* La3TcO7 [No. 63]: DFT-r2SCAN mean field temperature 181 K, magnon bandwidth 55 meV, slowest magnon speed 4.1 km/s
* TaV2Co5 [No. 139]: r²SCAN with spin–orbit coupling orbital moments (spins along c, V) -0.007 μB, orbital moments (spins along a, V) 0.000 μB
* Zn2PdO4 [Imma], at 300 K: DFT-r2SCAN frequency below which heat is carried in 100 nm grains (50%) 83 cm-1, frequency below which heat is carried in 100 nm grains (90%) 256 cm-1
* CaCo6O12 [No. 2]: r²SCAN+U bulk modulus 83 GPa